Task: estimate the r²SCAN + SOC result for p-type carriers in triclinic Al4 O11 Y4 (P1).
Answer: highest power factor over relaxation time (300 K) 7.7 ×10¹⁰ W/(m K² s), highest power factor over relaxation time (600 K) 14 ×10¹⁰ W/(m K² s) and highest power factor over relaxation time (900 K) 20 ×10¹⁰ W/(m K² s)

Task: estimate the DFT-r2SCAN result for tetragonal La1 Ni2 Ti2 (I4/mmm).
Answer: permittivity at 633 nm (ε1) -2.0 and permittivity at 633 nm (ε2) 21

Task: estimate the DFT-r2SCAN result for FeGa2S4 (I-42m).
Answer: mean phonon frequency (Fe) 182 cm-1, mean phonon frequency (Ga) 180 cm-1 and mean phonon frequency (S) 264 cm-1

Q: What does DFT-r2SCAN give for LaScS3 (Pnma)?
A: The mean Bader basin volume (La) is 20.9 Å³, the mean Bader basin volume (Sc) is 9.9 Å³ and the mean Bader basin volume (S) is 27.9 Å³.

Task: estimate the DFT-HSE06 result for the Y-vacancy pair (YTi–VO) in anatase TiO2 (I41/amd) (remark: Y_Ti–v_O(+1) is lower with its parts further apart).
Answer: binding energy (positive if they attract) (Y_Ti(-1) + v_O(+2) → Y_Ti–v_O(+1)) 0.12 eV

Task: estimate the r²SCAN+rVV10 result for rhombohedral As1 Bi1 (R3).
Answer: barrier to sliding 1.42 meV/Å² and barrier to sliding, at the harder gap if there are two 13.72 meV/Å²

Task: estimate the PET-OMAD-S (machine-learned potential) result for V4AuSnC2 (P-6m2).
Answer: shear modulus (Hill average) 79.18 GPa, Young's modulus (Hill average) 206.6 GPa, elastic constant C11 277.3 GPa, elastic constant C12 115.1 GPa, elastic constant C13 128.0 GPa and elastic constant C33 288.6 GPa

Q: What does r²SCAN+U give for orthorhombic Ni1 O4 Se1 (Pmn21)?
A: The mean Bader charge (Ni) is 1.44 e, the mean Bader charge (Se) is 2.97 e and the mean Bader charge (O) is -1.10 e.

Q: What does DFT-PBEsol give for the (11-20) surface of Co3PdNi2 (P-6m2) (5.1 Å film)?
A: The magnetic moment is 1.20 μB/atom.

Task: estimate the mBJ result for β-SnS (-2% biaxial strain in the (010) plane).
Answer: hole mass (harmonic mean over directions) 0.150 m_e
As measured, unstrained SnS (orthorhombic, Pnma) has a hole mass of 0.95 m_e (density-of-states).

Task: estimate the phonons at Γ and the response to a field (r²SCAN+rVV10) result for CdSbAs (I212121) (temperature: 600, bands: hse06, carriers: holes, doping: 19).
Answer: static permittivity, as AMSET was given it 22.6 and polar phonon's effective energy 11 meV

Q: What does DFT-r2SCAN give for monoclinic Ni3 Pd1 Si4 (P21/m)?
A: The interband ε2 (3 eV) is 14 and the interband ε2 (5 eV) is 12.

Q: What does PET-MAD-S 1.6 (machine-learned potential) give for orthorhombic Ag2 As1 S4 Tl1 (I222)?
A: The volume is 24.0 Å³/atom.

Task: estimate the DFT-r2SCAN result for cubic Hf1 N4 Ti3 (Pm-3m).
Answer: mean Bader basin volume (Hf) 10.0 Å³, mean Bader basin volume (Ti) 8.1 Å³ and mean Bader basin volume (N) 11.7 Å³

Task: estimate the r²SCAN+rVV10 result for monoclinic La1 Li2 Pu1 Se4 (P2/m).
Answer: magnetic moment 0.00 μB/atom

Q: What does r²SCAN+rVV10, harmonic give for orthorhombic Ba2 P1 Rb2 Sb1 (Cmm2) (element: Ba)?
A: The lowest optical phonon at Γ (negative if imaginary) by r2SCAN is 22 cm⁻¹, the highest phonon at Γ without the LO shift by r2SCAN is 188 cm⁻¹, the lowest phonon among the waves that double the cell (negative if imaginary) by r2SCAN is 19 cm⁻¹, the most imaginary phonon (negative, or 0 if there is none) by r2SCAN is 0 cm⁻¹, the top of the phonon spectrum by r2SCAN is 202 cm⁻¹ and the mean phonon frequency by r2SCAN is 85 cm⁻¹.